Computed values

Ca3GaGe2 (space group Pnma) by r2SCAN -> cell volume (Z = 4) 614.2 Å³
O3-RuNaO₂ by PET-OMat-S (machine-learned potential) -> cell volume (hexagonal axes, Z = 3) 132.8 Å³